Computed values

tetragonal Ta2Mn3Al (P4/mmm) (-2.4% isotropic strain within the (110) plane) was studied in PBEsol+DMFT, where its electronic heat capacity coefficient equals 27.420 mJ/(mol K²). tetragonal TiNb2Sb (P42/mmc) was studied in DFT-r2SCAN, where its convex hull distance ΔE_hull equals 27 meV per atom, its cohesion energy equals 5.39 eV/atom, its density of states at the Fermi level equals 1.00 per eV per atom, its bare Sommerfeld coefficient equals 9.44 mJ/(mol K²), its volumetric mass density equals 8.13 g/cm³ and its heat of formation with spin-orbit effects included equals -0.362 eV/atom. Within PBEsol+DMFT, hcp Ni (P63/mmc) is found to have an electronic heat capacity coefficient of 28.43 mJ/(mol K²). When Ni (fcc, Fm-3m) is measured, the Sommerfeld coefficient is 7.1 mJ/(mol K²). triclinic Gd2B4O9 (P-1) was studied in DFT-r2SCAN, where its vibrational entropy S_vib at T = 50 K equals 10 J/(mol K), its vibrational entropy S_vib at T = 100 K equals 44 J/(mol K), its vibrational entropy S_vib at T = 200 K equals 120 J/(mol K), its vibrational entropy S_vib at T = 298 K equals 194 J/(mol K), its vibrational entropy S_vib at T = 600 K equals 380 J/(mol K) and its vibrational entropy S_vib at T = 1000 K equals 548 J/(mol K). Within r2SCAN+rVV10, monoclinic FrAm2Cl8 (C2/m) is found to have a density of states at the Fermi level of 0.64 per eV per atom, a bare Sommerfeld coefficient of 16.5 mJ/(mol K²), a volumetric mass density of 5.57 g/cm³, a heat of formation with spin-orbit effects included of -2.236 eV/atom and a density of states at the Fermi energy including spin-orbit interaction of 0.85 per eV per atom. tetragonal La5CSe4 (I4) was studied in r2SCAN+rVV10, where its convex hull distance ΔE_hull equals 21 meV per atom, its cohesion energy equals 5.83 eV/atom, its density of states at the Fermi level equals 0.47 per eV per atom, its bare Sommerfeld coefficient equals 11.1 mJ/(mol K²) and its volumetric mass density equals 6.33 g/cm³. Within PET-OMAD-S (machine-learned potential), hexagonal Be5Sc (P6/mmm) is found to have a lowest optical phonon frequency at Γ (imaginary shown as negative) of 270.2 cm^-1, a linear CTE α_avg (300 K) of 9.474 ppm/°C, a basal-plane linear expansion coefficient α_⊥ at 300 K of 8.975 ppm/°C, a linear expansion coefficient α_∥c at 300 K of 10.47 ppm/°C, a heat-capacity-weighted average of the mode Grüneisen parameters at 300 K of 1.028 and a C_p(300 K) of 104.82 J/(mol K). Within DFT-r2SCAN, orthorhombic Ag2GaS3 (Imm2) is found to have a convex hull distance ΔE_hull of 75 meV per atom, a cohesion energy of 3.29 eV/atom, a density of states at the Fermi level of 0.48 per eV per atom, a bare Sommerfeld coefficient of 6.84 mJ/(mol K²) and a volumetric mass density of 4.83 g/cm³. Within PBEsol+DMFT, tetragonal YTi2Al4 (I4/mmm) is found to have an electronic heat capacity coefficient of 20.433 mJ/(mol K²). Within DFT-r2SCAN, tetragonal PdAg2Zn (P4/mmm) is found to have a convex hull distance ΔE_hull of 95 meV per atom, a cohesion energy of 3.03 eV/atom, a density of states at the Fermi level of 0.21 per eV per atom, a bare Sommerfeld coefficient of 1.96 mJ/(mol K²) and a volumetric mass density of 10.28 g/cm³. tetragonal Ti4AlGe7 (I-4m2) was studied in DFT-r2SCAN, where its convex hull distance ΔE_hull equals 9 meV per atom, its cohesion energy equals 4.57 eV/atom, its density of states at the Fermi level equals 0.22 per eV per atom, its bare Sommerfeld coefficient equals 6.2 mJ/(mol K²) and its volumetric mass density equals 6.32 g/cm³. Within DFT-r2SCAN, HfAgAu4 (C2/m) is found to have a convex hull distance ΔE_hull of 51 meV per atom, a cohesion energy of 4.14 eV/atom, a density of states at the Fermi level of 0.48 per eV per atom, a bare Sommerfeld coefficient of 6.72 mJ/(mol K²), a volumetric mass density of 16.5 g/cm³ and a heat of formation with spin-orbit effects included of -0.329 eV/atom.